Simulation summary

1. tetragonal ScTiAg₄Al₂ in P4/mmm, no. 123: DFT (r2SCAN) volume 17 Å³/atom
2. cubic GaP (110) on cubic MgSc₂S₄ (110): r2SCAN+rVV10 shortest distance across 2.34 Å
3. tetragonal HfMo₂Ga₂ in P4/mbm, no. 127: DFT (r2SCAN) plasma frequency 2.17 eV, rms Fermi velocity 2.75 ×10⁵ m/s, resistivity times mean free path 31.2 ×10⁻¹⁶ Ω m², lowest plasma frequency 2.01 eV, highest plasma frequency 2.44 eV, resistivity times mean free path along best axis 21.3 ×10⁻¹⁶ Ω m²
4. AgGaO2 in Pna21: hybrid DFT (HSE06) calculated least direct gap 1.90 eV, density 6.30 g/cm³, energy above competing phases 43 meV/atom; vs experimental value: band gap 2.18 eV (β, cristobalite structure)
5. MgCdSe2 in Cm, at 1 GPa: hybrid DFT (HSE06) calculated band gap 2.5 eV
6. triclinic C₄H₄CuIN₂S in P1̄, no. 2: r2SCAN+rVV10 mean Bader charge (Cu) 0.50 e, mean Bader charge (C) 0.43 e, mean Bader charge (N) -1.30 e, mean Bader charge (H) 0.22 e, mean Bader charge (S) 0.03 e, mean Bader charge (I) -0.54 e
7. tetragonal Zn₂SnSe₄ in I4̄, no. 82, Li-on-Zn substitution (Li_Zn), 2a site, fractional coordinates 0, 0, 0, growth limit where the defect forms most readily: r2SCAN+rVV10 with HSE06 band edges formation energy with Fermi level at valence band top (charge 0) 1.09 eV, formation energy with Fermi level at valence band top (charge -1) 1.16 eV
8. VCu3O6 in Cmc21: PBEsol+DMFT largest lasting moment of a d shell in the paramagnet 0.818 μB, largest instantaneous moment of a d shell 0.949 μB
9. orthorhombic CaCl₂ (100)/tetragonal CuGaSe₂ (101) interface, fit 2: r2SCAN+rVV10 with HSE06 band edges valence offset (film less substrate) -2.74 eV, conduction offset (film less substrate) 2.94 eV
10. monoclinic RbGeI₂Br in Cm, no. 8: r2SCAN+rVV10 field gradient Vzz (Br) 32.0 ×10²¹ V/m², field gradient's asymmetry (Br) 0.00, quadrupole coupling size (Br) 239 MHz, highest NQR line (Br) 119 MHz
11. monoclinic Mg₃In₈ in C2/m, no. 12: DFT (r2SCAN) width of hyperbolic range 0.00 eV, mean interband ε2 from 800 to 2500 nm 88
12. hexagonal MgAg₃Al₂ in P6₃/mmc, no. 194: DFT (r2SCAN) colour CIELAB (L*) 87, colour CIELAB (a*) 3, colour CIELAB (b*) -3, colour CIELAB (C*) 4